Computed values

Within evGW0@r²SCAN, Ba3GeO5 (P-43m, #215) is found to have a calculated band gap Eg of 4.10 eV. Eu2TmTaO6 (C2/m) was studied in r2SCAN (remark: 4f levels left out), where its calculated band gap Eg equals 0.24 eV. HgMoO4 (C2/c) (+2.4% biaxial strain in the (100) plane) was studied in WC, where its calculated band gap Eg equals 2.36 eV. Within HSE06, Mg6O8Sn (Fm-3m, #225) ((001) plane strained biaxially by +0.75%) is found to have a calculated band gap Eg of 5.50 eV. Within HSE06, Al2Cu4ScZn (P4/mmm, #123) is found to have a calculated band gap Eg of 0.00 eV. Within HSE06, Am2MoN4 (Fddd) is found to have a calculated band gap Eg of 1.20 eV. zinc hexafluorotitanate (Fm-3m, #225) was studied in HSE06, where its calculated band gap Eg equals 6.68 eV. MoSi4W (Cmmm, #65) was studied in LDA, where its calculated band gap Eg equals 0.00 eV.